DFT results

- 1T-titanium disulphide: LDA unit cell volume 51.67 Å³, number of formula units Z 1, volume per atom 17.22 Å³
- NbMo in Cmmm: PBE unit cell volume 67.30 Å³, number of atoms in the cell 4
- RbTlO in P4/nmm: revPBE+D3(BJ) (remark: doubtful: it relaxed to a cell whose proportions differ from the given one's by over 8%) unit cell volume (6 atoms) 192.7 Å³
- Mg₂NiGa₆ in #12: r2SCAN unit cell volume 302.6 Å³, number of atoms in the cell 18, volume per atom 16.81 Å³